Computed values

Crystal; Symmetry; Functional; Remark; Magnetic moment [μB per formula unit]
orthorhombic Be2ZnHgTe4; #25; r²SCAN+rVV10; -; 0.00
monoclinic Ni4Fe3Mn; #10; AM05; another spin order may be lower; 11.59
orthorhombic Ga3InS4; #64; r²SCAN+rVV10; -; 0.00
hexagonal NiMnP; #189; DFT (PBEsol); other calculations of this phase find no net moment; 2.18
Li2FeSi2O6; C2/c; PBE+U; another spin order may be lower; 4.00
rhombohedral Ag6Co; #166; DFT (PBEsol); another spin order may be lower; 1.66
tetragonal RhPt2Fe; #119; hybrid DFT (HSE06); another spin order may be lower; 5.28
tetragonal MoTiSr2O6; #87; hybrid DFT (HSE06); other calculations of this phase find no net moment; 1.99
monoclinic In3ScO3; #12; DFT (r2SCAN); -; 0.00
TaOsIrZn; F-43m; DFT (r2SCAN); -; 0.00
tetragonal AlFe2Ti; #123; vdW-DF2; -; 0.29
monoclinic Ni6Rh2Mn; #12; DFT (r2SCAN); -; 9.60
monoclinic Mg7CdWO32S7; #8; r²SCAN0; -; 0.00
hexagonal In4Ni7Ge3; #175; DFT (r2SCAN); -; 0.00
Th2Sn; P63/mmc; DFT (r2SCAN); -; 0.00
trigonal Mn7Ca3BC; #164; DFT (PBE); another spin order may be lower; 14.95
1T-TiTe2; P-3m1; optB88-vdW; -; 0.00
tetragonal Cu4SrSi3; #123; DFT (r2SCAN); -; 0.00
orthorhombic GaTl3S3; #36; optB86b-vdW; -; 0.00
In2WO3; P-1; DFT (r2SCAN); -; 0.00
triclinic RbH2I3O9; #1; HSE06+D3; -; 0.00
As4S4·2H2O; C2; r²SCAN+D4; -; 0.00
rhombohedral V3TiSe8; #166; r²SCAN+rVV10; -; 3.53
tetragonal CuPtCo; #107; DFT (PBE); another spin order may be lower; 2.13